Compound, Symmetry, System, Method, Remark, Result
SrZn2GaGe, Fmm2, -, PBEsol+D3(BJ), -, density of states within about 0.4 eV of the Fermi level 0.225 states/eV per atom
HgIn4Sb4Se, R3m, -, vdW-DF-C09, doubtful: it includes the strain energy of another functional's geometry, formation energy -0.1 eV per atom
Nb2Mn3Fe, C2, -, r²SCAN, -, elastic constant (C44) 81.2 GPa; elastic constant (C55) 95.9 GPa; elastic constant (C66) 89.5 GPa; elastic constant (C15) -3.7 GPa; elastic constant (C25) 13.1 GPa; elastic constant (C35) -12.7 GPa
reidite (ZrSiO4), I4_1/a, "(101) face, terminated by O over Si, O, O and ZrO", r²SCAN, -, filled surface states above valence top 0.66 eV; tensile surface stress averaged over directions -1.5 N/m